{"formula": "trigonal Zn5CdS4Se2", "sg": "P3m1, No. 156", "xc": "PBEsol", "hole mass (harmonic mean over directions) [m_e]": 0.410, "shear modulus (Hill average) [GPa]": 28.27, "Young's modulus (Hill average) [GPa]": 74.66, "elastic constant C11 [GPa]": 107.7, "elastic constant C12 [GPa]": 51.89}
{"formula": "rhombohedral Ga2Se2S", "sg": "R3m, No. 160", "xc": "r2SCAN+rVV10", "remark": "doubtful: the cells may differ in a second way, such as a distortion that only some of them made, so their differences needn't come from the stated change", "hole mass (harmonic mean over directions) [m_e]": 0.714, "shear modulus (Hill average) [GPa]": 21.43, "Young's modulus (Hill average) [GPa]": 54.64}
{"formula": "orthorhombic PtMg2O4", "sg": "Pbam, No. 55", "xc": "r2SCAN+rVV10", "remark": "doubtful", "hole mass (harmonic mean over directions) [m_e]": 2.796}
{"formula": "monoclinic Y2O3", "sg": "C2/m", "case": "at 10 GPa", "xc": "PBEsol", "remark": "doubtful", "hole mass (harmonic mean over directions) [m_e]": 1.435}